Simulation summary

Task: estimate the OFR2 result for Zn3Se2Te [P3m1].
Answer: formation energy -0.64 eV/atom

Task: estimate the rev-vdW-DF2 result for beryllium selenide [P-3m1, trigonal].
Answer: formation energy -0.73 eV/atom